DFT results

Compound & Symmetry & Method & Result \\
\hline
Al$_{2}$V$_{5}$C$_{3}$ & R$\bar{3}$m, no. 166 & r2SCAN meta-GGA & cell volume V (hexagonal axes) 337.7 Å³; number of formula units Z 3 \\
PdRu2O6 & P321 & r2SCAN meta-GGA & cell volume V 280.3 Å³; number of atoms in the cell 27 \\
AlGa$_{2}$As$_{3}$ & P3m1, no. 156 & DFT-LDA & cell volume V (Z = 1) 135.2 Å³ \\
CuRbBr$_{2}$Cl$_{3}$ & C2/c, no. 15 & r²SCAN+rVV10 & cell volume V (28 atoms) 793.8 Å³ \\
MoTaCN & P$\bar{3}$m1, no. 164 & r2SCAN meta-GGA & cell volume V (Z = 2) 85.68 Å³; volume per atom 10.71 Å³ \\
B6N5As & R32 & rev-vdW-DF2 & cell volume V (hexagonal axes, 36 atoms) 369.4 Å³; volume per atom 10.26 Å³ \\
InB$_{4}$P$_{4}$Sb & R3m, no. 160 & DFT (PBEsol) & cell volume V (hexagonal axes, 30 atoms) 457.7 Å³; volume per atom 15.26 Å³ \\
Ru2Ir & P-6m2 & HSE06 hybrid DFT & cell volume V (Z = 2) 80.73 Å³ \\
AlRu$_{4}$Ta$_{2}$Ti & R$\bar{3}$m, no. 166 & DFT (PBEsol) & cell volume V (hexagonal axes) 349.7 Å³; number of atoms in the cell 24 \\
Cr$_{5}$B$_{2}$As & I4/mcm, no. 140 & r2SCAN meta-GGA & cell volume V 350.4 Å³; number of atoms in the cell 32 \\
Na$_{5}$As$_{2}$H & P4mm, no. 99 & r2SCAN meta-GGA & cell volume V 176.7 Å³; number of formula units Z 1 \\
TiNaCsO$_{3}$ & Cmcm, no. 63 & MACE-MPA-0 (machine-learned potential) & cell volume V 400.8 Å³; number of formula units Z 4 \\
InZnY$_{2}$ & P4/mmm, no. 123 & PET-MAD-S 1.6 (machine-learned potential) & cell volume V (Z = 1) 98.29 Å³ \\
S & Pm$\bar{3}$m, no. 221 & TPSS & cell volume V 17.39 Å³; number of atoms in the cell 1 \\
Ba3Pd2Zn2 & Immm & r2SCAN meta-GGA & cell volume V (14 atoms) 421.1 Å³ \\
Pb$_{3}$Se$_{4}$ & P2, no. 3 & r²SCAN+rVV10 & cell volume V 604.6 Å³; number of formula units Z 3; volume per atom 28.79 Å³ \\
SnZnCdO$_{4}$ & Imma, no. 74 & r2SCAN meta-GGA & cell volume V 357.4 Å³; number of formula units Z 4 \\
CdPd2F6 & I41/amd & r2SCAN meta-GGA & cell volume V (Z = 4) 567.0 Å³ \\
NaO & P$\bar{6}$2m, no. 189 & MACE-MPA-0 (machine-learned potential) & cell volume V 159.6 Å³; number of atoms in the cell 12 \\
SnGe & F$\bar{4}$3m, no. 216 & DFT (PBEsol) & cell volume V 228.6 Å³; number of formula units Z 4 \\
AlGa$_{4}$Pd$_{3}$Sr$_{2}$ & P$\bar{4}$m2, no. 115 & r2SCAN meta-GGA & cell volume V 201.3 Å³; number of atoms in the cell 10 \\
SnHf$_{2}$ & I4/mmm, no. 139 & PET-OMat-S (machine-learned potential) & cell volume V (Z = 2) 132.0 Å³ \\
HgCdSe2 & P3m1 & WC & cell volume V 114.8 Å³; number of atoms in the cell 4 \\
NdNaSe$_{2}$ & R$\bar{3}$m, no. 166 & MS1 & cell volume V (hexagonal axes, Z = 3) 329.0 Å³ \\